Computed values

Na3ScF6 [Fm-3m, no. 225]; SevenNet-0 (machine-learned potential); unit cell volume (40 atoms): 600.9 Å³; volume per atom: 15.02 Å³
Hf2Sb [P4/nmm, no. 129]; rVV10; unit cell volume: 135.8 Å³; number of atoms in the cell: 6